When a bismuth selenide (0001) (R3̄m)/ditellurium pentoxide (001) (P2₁) junction is calculated with r2SCAN+rVV10 with HSE06 band edges, the VBO (Bi₂Se₃ − Te₂O₅) is 2.33 eV and the CBO (Bi₂Se₃ − Te₂O₅) is -0.782 eV.